1. La2ZnGa3Al4 (P-4m2): DFT (r2SCAN) λ at the reflectance dip 480 nm, reflectance at the dip 57 %
2. SrBSe3 (P21/c): r²SCAN+rVV10 convex hull distance ΔE_hull 80 meV/atom, crystal binding energy relative to isolated atoms 4.25 eV atom⁻¹, density 4.42 g cm⁻³
3. Li2LaYTe4 (P2/m): r²SCAN+rVV10 ΔEf -1.55 eV atom⁻¹
4. Ag2AsS3 (Imm2), biaxially strained by -4.5% in the (100) plane, cell otherwise fixed: DFT (LDA) elastic strain energy 36.85 meV/atom, average in-plane stress (σxx + σyy)/2 (tensile > 0) -6.663 GPa
5. Nb3Se2 (I4/mmm): DFT (r2SCAN) phonon-limited resistivity at 300 K along the most conductive direction (r2SCAN) 18.95 μΩ-cm
6. Mg2SnBr6 (P-31m): hybrid DFT (HSE06) calculated lowest direct bandgap 3.61 eV, calculated band-gap energy (incl. SOC) 3.55 eV, calculated smallest direct gap including spin–orbit coupling (SOC) 3.55 eV
7. ScPbIO6(11-20) slab (P312), 10.7 Å thick: mBEEF calculated direct gap Eg,dir 2.486 eV
8. Fe2AlSi (P4/mmm): DFT (r2SCAN) mean Fe spin moment together with the spin it induces in its surroundings 0.19 μB
9. La3Y3Al22 (Cm): DFT (r2SCAN) mean atoms-in-molecules (AIM) basin volume for La 22.4 Å^3, mean atoms-in-molecules (AIM) basin volume for Y 17.3 Å^3, mean atoms-in-molecules (AIM) basin volume for Al 20.2 Å^3
10. CaHfAu4 (P4/mmm): DFT (r2SCAN) elastic modulus c11 142 GPa, elastic modulus c12 109 GPa, elastic modulus c13 82.3 GPa, elastic modulus c33 189 GPa, elastic modulus c44 42.9 GPa, elastic modulus c66 77.3 GPa
11. BaNiF4 (Cmc21): r²SCAN+U magnetization M 0.00 μ_B/atom
12. NaSrAlH6 (F-43m), +4.5% shear strain between [001] and [110]: DFT (r2SCAN) (remark: without LO-TO splitting) highest phonon wavenumber at q = 0 (without LO–TO splitting) 1586 cm^-1
13. La2MgCoBi (P4/mmm): r²SCAN+rVV10 total DOS at the Fermi energy calculated with SOC 0.46 per eV per atom
14. La2YTe4 (Imma): hybrid DFT (HSE06) calculated energy band gap 0.00 eV
15. Y2Ag5 (Ibam): DFT (r2SCAN) small-sphere absorption in water over the 400–700 nm range 28 μm²/μm³, small-sphere absorption in water over the 700–1350 nm range 5.3 μm²/μm³
16. Ni(H2PO4)2·2H2O (P21/c): r²SCAN+U+rVV10 largest on-site spin moment (sphere-integrated) 1.75 μB, average spin splitting in the highest 1 eV of occupied states 0.030 eV, splitting between spin-up and spin-down bands averaged over the bottom 1 eV of empty states 0.001 eV, E(best non-AM order) − E(best AM order) -0.2 meV per magnetic atom